Simulation summary

Calculations on CdI2-type VI2 (P-3m1) (at 300 K) with r²SCAN+U+rVV10 yield a median group speed of heat-carrying modes in the direction of poorest heat conduction of 0.71 km/s and a median heat-carrier lifetime in the least thermally conductive direction of 24 ps. With HSE03+SOC, we obtain for hexagonal Pt₂GeSi₂ (P6₃/mmc, hexagonal) a calculated band gap of 0.00 eV. With r²SCAN with HSE06 band edges, we obtain for a Vac(Si) center in orthorhombic ordered Ba₁.₅Ca₀.₅Si (Ibam, orthorhombic) (remark: further charges may be stable) a (+2/+1) level relative to the valence band maximum of 0.14 eV and a (+2/+1) level's depth below the conduction band minimum of 0.20 eV. Calculations on a Vac(Zn)⁰ center (site 3 of 3) in orthorhombic CdZn₃S₃Se (Pmm2, orthorhombic) (calculated in a cell of 32 atoms) with LDA (remark: doubtful: the moment doesn't fit the electron count, so bands are partly filled on this k-mesh) yield a net μ_spin per cell of 0.753 μB and a highest spin magnetic moment among all atomic sites of 0.088 μB.